DFT results

DFT-LDA predicts that HgSbP in R3m, No. 160 has a unit cell volume (hexagonal axes) of 213.7 Å³ and a number of formula units Z of 3. RPBE gives TaCrN2 in Pmm2, No. 25 a unit cell volume (4 atoms) of 39.25 Å³. DFT (PBEsol) predicts that KAsHf2O6 in Amm2, No. 38 has a unit cell volume of 273.5 Å³ and a number of formula units Z of 2. AM05 gives CaNi2As2 in P-3m1, No. 164 a unit cell volume of 87.66 Å³ and a number of formula units Z of 1. DFT (PBEsol) predicts that AlScCu2O2Te2 in P4mm, No. 99 has a unit cell volume of 126.2 Å³ and a number of atoms in the cell of 8. r2SCAN+D3(BJ)-ATM predicts that Mg3ZnGa2P2N8 in P1, No. 1 has a unit cell volume of 172.8 Å³ and a number of atoms in the cell of 16. r2SCAN meta-GGA gives TlF2 in P63mc a unit cell volume (12 atoms) of 199.4 Å³ and a volume per atom of 16.62 Å³. DFT (PBE) gives titanium dioxide in P4_2/nmc, No. 137 a unit cell volume of 60.72 Å³ and a number of atoms in the cell of 6.